monoclinic Ba5V5O14 (No. 12) was studied in r2SCAN+U, where its shear modulus equals 41.1 GPa, its Young's modulus equals 108 GPa, its Poisson ratio equals 0.32, its density equals 5.53 g/cm³, its hydrostatic bulk modulus equals 97.4 GPa and its universal anisotropy index equals 0.63.
Within r2SCAN+rVV10, BiOCl(001) (P4/nmm) on Ti(10-11) (P63/mmc) (remark: this method missed its lab check) is found to have a static permittivity of the film along the normal of 11.8.
Within r2SCAN+rVV10, the (711) face of monoclinic Ta5S8 (No. 12) (terminated by 4 S, with 5 Ta beneath) is found to have a work function of 5.0 eV.
Within r2SCAN+rVV10, trigonal Cs2CeHoSe4 (No. 164) is found to have a hole mass (in the ab plane) of 24 m_e.
RbEu(SO4)2 (C2/c) was studied in r2SCAN (remark: without LO-TO splitting), where its highest zone-center phonon frequency equals 1179 cm-1.
La3Al2MoO9 (P-3m1) was studied in r2SCAN+U, where its mean electron effective mass equals 0.65 m_e.
Within optB88-vdW, tetragonal Rh2ZnPdBi8 (No. 139) (remark: doubtful) is found to have a density of states within about 0.4 eV of the Fermi level of 0.425 states/eV per atom and an energy of mixing from RhPdBi4 and RhZnBi4 in the P4/mmm structure of -12.65 meV/atom.
NpSe2BrCl (P-1) was studied in r2SCAN+rVV10, where its net magnetic moment equals 0.0 μB/atom.
orthorhombic Co2AlB2 (No. 65) was studied in r2SCAN, where its resistivity times mean free path along worst axis equals 28.6 ×10⁻¹⁶ Ω m².
orthorhombic Y2HfO5 (No. 62) was studied in r2SCAN, where its bulk over shear modulus equals 2.13, its longitudinal sound speed equals 6.27 km/s, its transverse sound speed equals 3.37 km/s, its mean sound speed equals 3.77 km/s, its Debye temperature equals 469 K and its minimum lattice thermal conductivity equals 1.3 W/(m K).
Within r2SCAN, CdZn(SeCN)4 (I-4) is found to have a gap slope with pressure of -114 meV/GPa, a computed gap slope with log volume of 0.83 eV, a computed least direct gap slope with log volume of 1.36 eV and a hydrostatic bulk modulus of 7.3 GPa.
Within r2SCAN with HSE06 band edges, a Se-on-S antisite in monoclinic Cu2In2SeS3 (No. 5) (Wyckoff 4c, x = 0.25, y = 0.74, z = 0.72, in the chemical potential limit that most favors the defect) is found to have a formation energy with Fermi level in mid gap of 0.03 eV.
Within r2SCAN, orthorhombic CsRbMgPb (No. 40) is found to have a field gradient Vzz (Cs) of -4.33 ×10²¹ V/m², a field gradient's asymmetry (Cs) of 0.20, a quadrupole coupling size (Cs) of 0.359 MHz, a highest NQR line (Cs) of 0.077 MHz, a field gradient Vzz (Rb) of -2.36 ×10²¹ V/m² and a field gradient's asymmetry (Rb) of 0.27.
NaAgIn2S4 (I-4) was studied in MACE-MPA-0+D3(BJ) (machine-learned potential), where its lowest optical phonon at the zone centre (negative if imaginary) equals 45.87 cm⁻¹.
Within r2SCAN+rVV10, rhombohedral La3ScS6 (No. 148) is found to have a mean Bader basin volume (La) of 22.0 Å³, a mean Bader basin volume (Sc) of 10.2 Å³ and a mean Bader basin volume (S) of 32.9 Å³.
AcCrGeO6 (P-31c) was studied in r2SCAN+U, where its volume equals 13 Å³/atom.
Mn replacing Zr in tetragonal Zr3TiO8 (No. 121) (Wyckoff position 4d (0, 0.5, 0.25)) was studied in r2SCAN with HSE06 band edges, where its zero phonon line (electron capture at charge 0) equals 2.73 eV, its relaxation energy (electron capture at charge 0) equals 1.17 eV, its mean phonon energy (electron capture at charge 0) equals 65 meV, its lower bound on the Huang Rhys factor (electron capture at charge 0) equals 18.0, its classical barrier to nonradiative capture (electron capture at charge 0) equals 0.53 eV and its emission peak if radiative (electron capture at charge 0) equals 1.56 eV.
Within HSE06, tetragonal Cs4BaSr3Bi4 (No. 121) ((001) in-plane biaxial strain of +1.6%) is found to have a lattice constant a of 8.440 Å, a lattice constant c of 17.83 Å, a density of 4.622 g/cm³, a mean distance to the nearest neighbour of 3.578 Å, a shortest distance from Ba to its first shell of neighbours of 3.506 Å and a longest distance from Ba to its first shell of neighbours of 3.506 Å.
Within r2SCAN+U+rVV10, CdI2-type cobalt(II) bromide (at 300 kelvin) is found to have a lattice thermal conductivity of 3.5 W/(m K), an isotopically pure lattice thermal conductivity of 3.6 W/(m K), a lattice thermal conductivity in 100 nm grains of 2.9 W/(m K), a lattice thermal diffusivity of 2.2 mm²/s, an isochoric heat capacity of 1.62 MJ/(m³ K) and a heat capacity weighted anharmonic linewidth percent of frequency of 2.9.
monoclinic LiH2N (No. 8) was studied in HSE12, where its computed band gap equals 4.4 eV.
tetragonal Ba2Pt4Zn3Ge (No. 115) was studied in r2SCAN, where its mean Bader charge (Ba) equals 1.32 e, its mean Bader charge (Pt) equals -1.03 e, its mean Bader charge (Zn) equals 0.39 e and its mean Bader charge (Ge) equals 0.29 e.
LaPtGe (Imm2) was studied in r2SCAN, where its permittivity at 633 nm (ε1) equals 7.4 and its permittivity at 633 nm (ε2) equals 16.
Within r2SCAN, trigonal Cs3TlNp2O9 (No. 164) is found to have a nearest neighbours (Np–O) of 1.92 Å, a nearest neighbours (Tl–O) of 2.74 Å and a nearest neighbours (Cs–O) of 3.11 Å.
Within HSE06, the complex formed by a Zr-site vacancy and Ta replacing Hf in HZO (No. 7) (ordered alloy phase) (remark: the host may rearrange around Ta_Hf–v_Zr(0); Ta_Hf–v_Zr can rearrange into a lower defect) is found to have a transition level above valence band (0/-1) of 1.68 eV and a transition level below conduction band (0/-1) of 3.91 eV.
Hf replacing Nb in rhombohedral Mg2ScNbO6 (No. 146) (sublattice concentration 1/4) was studied in PBEsol, where its substitution energy equals 0.7 eV.
Within HSE06, the complex formed by Zn replacing Al and Y replacing Al in wurtzite aluminum nitride (No. 186) is found to have a binding energy (positive if they attract) (Fermi level at the valence band's top) of 0.15 eV, a binding energy (positive if they attract) (Fermi level at mid-gap) of 0.04 eV, a binding energy (positive if they attract) (Fermi level at the conduction band's bottom) of 0.04 eV and a binding energy (positive if they attract) (between neutral defects) of 0.22 eV.
tetragonal Sc5AgAl4 (No. 123) was studied in r2SCAN, where its resistivity times mean free path along worst axis equals 64.1 ×10⁻¹⁶ Ω m².
Within r2SCAN, Sc2Ga2Al3 (C2/m) is found to have a bulk modulus of 91 GPa.
The (110) surface of ZrO2 (Pca21) (ending in 2 O over O, from the bulk band edges) was studied in HSE06, where its surface electron affinity equals 1.4 eV. In the lab, ZrO2 (phase not stated) shows a surface electron affinity of 2.07 eV.
orthorhombic SrLaCuTeSe2 (No. 63) was studied in r2SCAN+rVV10 (remark: has imaginary modes), where its most imaginary phonon frequency equals -18 cm-1, its highest phonon frequency equals 202 cm-1 and its highest longitudinal phonon frequency at gamma equals 202 cm-1.
The (100) face of zinc-blende cadmium telluride was studied in r2SCAN+rVV10, where its surface energy equals 0.4 J/m2.
Within r2SCAN+rVV10, I-42d AgAlS2(110) on I41/amd HfSiO4(101) is found to have a work of separation of 1.21 J/m², a shortest distance across of 1.83 Å and an interface dipole of 1.92 eV.